Calculated properties

Sc₃Ti₅N₈ (No. 166)
functional: r2SCAN meta-GGA
smallest unscreened plasma frequency for any polarisation direction: 5.10 eV
largest principal value of the plasma frequency tensor: 5.25 eV
plasma energy along the a direction: 5.25 eV
plasma frequency ωp along b: 5.25 eV
c-axis plasma frequency: 5.10 eV
vF (rms): 5.40 10⁵ m/s